Calculated properties

Sc₄Au₄Sn₃Ge (space group P-43m, no. 215) was studied in r2SCAN, where its unit cell volume equals 263.3 Å³, its number of formula units Z equals 1 and its volume per atom equals 21.94 Å³.
NiAlGe (space group F-43m, no. 216) was studied in HSEsol, where its cell volume V (Z = 4) equals 170.4 Å³.
Ca2NiCu (space group R3m) was studied in r2SCAN, where its unit cell volume (hexagonal axes) equals 308.7 Å³ and its number of formula units Z equals 3.
Within r2SCAN, SrRhSi (space group P4/nmm, no. 129) is found to have a cell volume V (Z = 2) of 148.6 Å³.
Within MACE-MPA-0 (machine-learned potential), Mg₃ZnSeTe₃ (space group Pm, no. 6) is found to have a unit cell volume of 251.6 Å³ and a number of atoms in the cell of 8.
Sc₇Fe₂Te₂ (space group Imm2, no. 44) was studied in r2SCAN, where its unit cell volume equals 481.4 Å³ and its number of formula units Z equals 2.
tungsten mononitride (space group Pnma, no. 62) was studied in r2SCAN, where its volume of the unit cell equals 81.89 Å³ and its number of formula units Z equals 4.
Within AM05, BaSbSi (space group P-6m2, no. 187) is found to have a volume of the conventional unit cell of 92.13 Å³ and a number of formula units Z of 1.
Within PBEsol, Cu₂PbZrS₄ (space group Pm, no. 6) is found to have a conventional cell volume of 155.1 Å³ and a number of formula units Z of 1.
Within vdW-DF3-opt2, cubic strontium titanium oxide is found to have a unit cell volume (Z = 1) of 59.65 Å³.
BaMgTa2O6 (space group R3) was studied in PBEsol, where its volume of the unit cell (hexagonal axes) equals 377.4 Å³ and its number of atoms in the cell equals 30.
La₂CdAs₄ (space group P-4m2, no. 115) was studied in PET-MAD-S 1.6 (machine-learned potential), where its cell volume V equals 176.8 Å³ and its number of formula units Z equals 1.
SnSSe (space group P-6m2) was studied in LDA, where its cell volume (Z = 2) equals 130.8 Å³ and its volume per atom equals 21.81 Å³.
LaPd₂Pt₂Ag (space group Imm2, no. 44) was studied in r2SCAN+SOC, where its unit cell volume (Z = 2) equals 221.3 Å³.
Pb₆(Te₂O₆)(TeO₃)₂Br₄ (space group C2/m, no. 12) was studied in r2SCAN, where its cell volume equals 1046 Å³ and its number of formula units Z equals 2.
Within r2SCAN, Tb2SeS (space group I41/amd) is found to have a unit cell volume of 361.8 Å³, a number of atoms in the cell of 16 and a volume per atom of 22.61 Å³.
Within HSE06, Ca₃Al₂Ge₃O₁₂ (space group Ia-3d, no. 230) is found to have a cell volume V of 1781 Å³, a number of formula units Z of 8 and a volume per atom of 11.13 Å³.
Within PBEsol, W2Al2BC (space group Amm2) is found to have a unit-cell volume (12 atoms) of 136.2 Å³.
Within PBE, Ag₂Hf₂O₅ (space group P4/mmm, no. 123) is found to have a unit cell volume of 132.6 Å³, a number of formula units Z of 1 and a volume per atom of 14.73 Å³.
K2ThOs4Si2P2 (space group I4/mmm) was studied in r2SCAN, where its unit-cell volume (22 atoms) equals 431.9 Å³.
InBP2 (space group P3m1) was studied in MACE-MPA-0 (machine-learned potential), where its unit-cell volume equals 73.17 Å³ and its number of atoms in the cell equals 4.
Rb₃MnCl₅ (space group I4/mcm, no. 140) was studied in HSE06, where its unit cell volume (36 atoms) equals 1173 Å³ and its volume per atom equals 32.58 Å³.
Sr4Sb2S (space group I4/mmm) was studied in AM05, where its unit-cell volume equals 504.1 Å³ and its number of atoms in the cell equals 14.
BaVO₃ (space group Pm-3m, no. 221) was studied in r2SCAN, where its unit cell volume (Z = 1) equals 60.95 Å³ and its volume per atom equals 12.19 Å³.
Within EAM (force field), nickel trialuminide (space group Pnma, no. 62) (remark: doubtful: it relaxed to a cell whose proportions differ from the given one's by over 8%) is found to have a cell volume V (Z = 4) of 237.7 Å³ and a volume per atom of 14.86 Å³.
Within r2SCAN, MoRh₂ (space group Cmcm, no. 63) is found to have a unit cell volume (12 atoms) of 170.1 Å³.
Ba₃SrTa₂O₉ (space group P-3m1, no. 164) was studied in AM05, where its unit cell volume (15 atoms) equals 233.2 Å³.
W₃CrO₁₂ (space group I4mm, no. 107) was studied in PBEsol, where its cell volume V equals 433.8 Å³ and its number of atoms in the cell equals 32.
PbHgZn2S4 (space group R3m) was studied in PBEsol+U, where its volume of the unit cell (hexagonal axes, 24 atoms) equals 558.6 Å³.
L12 TiPd₃ was studied in HSE06, where its conventional cell volume equals 58.67 Å³ and its number of formula units Z equals 1.
Within LDA, HfZrIrP (space group Pm, no. 6) is found to have a conventional cell volume of 137.1 Å³ and a number of formula units Z of 2.
KAuCl₃ (space group C2/m, no. 12) was studied in r2SCAN+rVV10, where its volume of the conventional unit cell (20 atoms) equals 544.6 Å³.